Simulation summary

## ScInZr2C4 (Cmmm)
rMS-RPBEl results
unit cell volume (Z = 2): 213.0 Å³

## Cu₂HfMnS₄ (Pc)
r2SCAN+rVV10 results
cell volume (16 atoms): 284.3 Å³

## AuGaSb₂Te₅ (P3̄m1)
rVV10 results
volume of the conventional unit cell (18 atoms): 546.2 Å³

## H₆Rb₂Si (Fm3̄m)
DFT-PBEsol results
conventional cell volume: 510.7 Å³
number of formula units Z: 4

## MgSnTe₂ (R3̄m)
r2SCAN+rVV10 results
unit cell volume (hexagonal axes): 350.2 Å³
number of atoms in the cell: 12
volume per atom: 29.18 Å³

## As₂U (P4/nmm)
B3LYP results
volume of the conventional unit cell (6 atoms): 142.6 Å³

## IrPt₁₀Rh (I4/mmm)
DFT-PBEsol results
unit-cell volume (24 atoms): 355.7 Å³
volume per atom: 14.82 Å³

## AgAlF₆InTl (F4̄3m)
rMS-RPBEl results
unit cell volume: 660.9 Å³
number of atoms in the cell: 40

## CsI₆PuV (P312)
r2SCAN+U+rVV10 results
volume of the conventional unit cell (9 atoms): 433.3 Å³

## La₂O₅Sr₂ (Cmcm)
r2SCAN+rVV10 results
volume of the conventional unit cell: 622.4 Å³
number of formula units Z: 4
volume per atom: 17.29 Å³

## WCl6 (Im-3m)
r2SCAN+rVV10 results
conventional cell volume (14 atoms): 475.2 Å³
volume per atom: 33.94 Å³

## Br₂F₄Rb₂S (I4/mmm)
DFT-PBEsol results
cell volume V (Z = 2): 440.9 Å³
volume per atom: 24.49 Å³

## NbHf5C6 (P-3m1)
DFT-PBEsol results
unit cell volume: 144.0 Å³
number of formula units Z: 1

## MoTa₄ (I4/mmm)
DFT-PBEsol results
unit-cell volume (Z = 2): 171.2 Å³

## Fe₁₃In₃ (Amm2)
DFT-PBEsol results
conventional cell volume (32 atoms): 407.4 Å³

## cotunnite-type H₂Sr (Pnma)
PET-MAD (a learned potential that was trained on r2SCAN), at its own relaxed structure and not DFT's results
unit cell volume: 178.3 Å³
number of formula units Z: 4